Within DFT-r2SCAN, TiSnO4 (Cm) is found to have a strongest Raman line of 153 cm-1, a strongest Raman line percent of area of 15, a strongest Raman line efficiency of 320 ×10⁻⁹ per cm per sr, a total Raman efficiency of 2200 ×10⁻⁹ per cm per sr and a mean electronic permittivity of 5.13. Within r²SCAN+rVV10 and r²SCAN, Bi4GeTe7 (P-3m1) is found to have a strongest Raman line of 109 cm-1, a strongest Raman line percent of area of 40, a strongest Raman line efficiency of 470000 ×10⁻⁹ per cm per sr, a total Raman efficiency of 1.2e+06 ×10⁻⁹ per cm per sr and a mean electronic permittivity of 27.22. Within DFT-r2SCAN, Ga4SnO7 (Pmn21) is found to have a strongest Raman line of 130 cm-1, a strongest Raman line percent of area of 21, a strongest Raman line efficiency of 92 ×10⁻⁹ per cm per sr, a total Raman efficiency of 440 ×10⁻⁹ per cm per sr and a mean electronic permittivity of 3.54. Within DFT-r2SCAN, Zn2GeSiAs4 (I-4) is found to have a strongest Raman line of 195 cm-1, a strongest Raman line percent of area of 26, a strongest Raman line efficiency of 3900 ×10⁻⁹ per cm per sr, a total Raman efficiency of 15000 ×10⁻⁹ per cm per sr and a mean electronic permittivity of 12.13. Within DFT-r2SCAN, clinopyroxene zinc metasilicate is found to have a strongest Raman line of 306 cm-1, a strongest Raman line percent of area of 19, a strongest Raman line efficiency of 23 ×10⁻⁹ per cm per sr, a total Raman efficiency of 120 ×10⁻⁹ per cm per sr and a mean electronic permittivity of 3.05. Within r²SCAN+rVV10 and r²SCAN, silver dicyanamide (P3121) is found to have a strongest Raman line of 2335 cm-1, a strongest Raman line percent of area of 28, a strongest Raman line efficiency of 920 ×10⁻⁹ per cm per sr, a total Raman efficiency of 3300 ×10⁻⁹ per cm per sr and a mean electronic permittivity of 3.84. Within DFT-r2SCAN, Li2CdSnS4 (Pmn21) is found to have a strongest Raman line of 333 cm-1, a strongest Raman line percent of area of 19, a strongest Raman line efficiency of 380 ×10⁻⁹ per cm per sr, a total Raman efficiency of 2000 ×10⁻⁹ per cm per sr and a mean electronic permittivity of 4.58. LiH2PO4 (Pna21) was studied in DFT-r2SCAN, where its strongest Raman line equals 2693 cm-1, its strongest Raman line percent of area equals 14, its strongest Raman line efficiency equals 27 ×10⁻⁹ per cm per sr, its total Raman efficiency equals 190 ×10⁻⁹ per cm per sr and its mean electronic permittivity equals 2.24. Within r²SCAN+rVV10 and r²SCAN, alpha-magnesium antimonide is found to have a strongest Raman line of 123 cm-1, a strongest Raman line percent of area of 60, a strongest Raman line efficiency of 7000 ×10⁻⁹ per cm per sr, a total Raman efficiency of 12000 ×10⁻⁹ per cm per sr and a mean electronic permittivity of 11.26. Within DFT-r2SCAN, tetragonal PTO is found to have a strongest Raman line of 249 cm-1, a strongest Raman line percent of area of 22, a strongest Raman line efficiency of 830 ×10⁻⁹ per cm per sr, a total Raman efficiency of 3800 ×10⁻⁹ per cm per sr and a mean electronic permittivity of 5.94. Experimentally, it has an electronic permittivity of 7 (300 K). W2MoSe4S2 (P3m1) was studied in r²SCAN+rVV10 and r²SCAN, where its strongest Raman line equals 254 cm-1, its strongest Raman line percent of area equals 31, its strongest Raman line efficiency equals 1200 ×10⁻⁹ per cm per sr, its total Raman efficiency equals 3900 ×10⁻⁹ per cm per sr and its mean electronic permittivity equals 11.25. BaAgAuF6 (C2) was studied in DFT-r2SCAN, where its strongest Raman line equals 63 cm-1, its strongest Raman line percent of area equals 32, its strongest Raman line efficiency equals 100000 ×10⁻⁹ per cm per sr, its total Raman efficiency equals 320000 ×10⁻⁹ per cm per sr and its mean electronic permittivity equals 4.11. Within r²SCAN+rVV10 and r²SCAN, SrLaSbTe (R3m) is found to have a strongest Raman line of 146 cm-1, a strongest Raman line percent of area of 81, a strongest Raman line efficiency of 7500 ×10⁻⁹ per cm per sr, a total Raman efficiency of 9200 ×10⁻⁹ per cm per sr and a mean electronic permittivity of 9.04. Al2Se2S (Imm2) was studied in r²SCAN+rVV10 and r²SCAN, where its strongest Raman line equals 141 cm-1, its strongest Raman line percent of area equals 40, its strongest Raman line efficiency equals 690 ×10⁻⁹ per cm per sr, its total Raman efficiency equals 1700 ×10⁻⁹ per cm per sr and its mean electronic permittivity equals 5.08. Sc11Nb3O24 (P1) was studied in DFT-r2SCAN, where its strongest Raman line equals 753 cm-1, its strongest Raman line percent of area equals 5, its strongest Raman line efficiency equals 53 ×10⁻⁹ per cm per sr, its total Raman efficiency equals 1100 ×10⁻⁹ per cm per sr and its mean electronic permittivity equals 4.84. Within DFT-r2SCAN, Sn2Nb2O7 (C2/m) is found to have a strongest Raman line of 763 cm-1, a strongest Raman line percent of area of 49, a strongest Raman line efficiency of 3000 ×10⁻⁹ per cm per sr, a total Raman efficiency of 6100 ×10⁻⁹ per cm per sr and a mean electronic permittivity of 5.75. Within DFT-r2SCAN, Pb2TiO(SeO3)2ClF (P21) is found to have a strongest Raman line of 816 cm-1, a strongest Raman line percent of area of 11, a strongest Raman line efficiency of 230 ×10⁻⁹ per cm per sr, a total Raman efficiency of 2000 ×10⁻⁹ per cm per sr and a mean electronic permittivity of 4.26. Within DFT-r2SCAN, cesium tin fluoride (Pnma) is found to have a strongest Raman line of 52 cm-1, a strongest Raman line percent of area of 16, a strongest Raman line efficiency of 35 ×10⁻⁹ per cm per sr, a total Raman efficiency of 220 ×10⁻⁹ per cm per sr and a mean electronic permittivity of 2.69.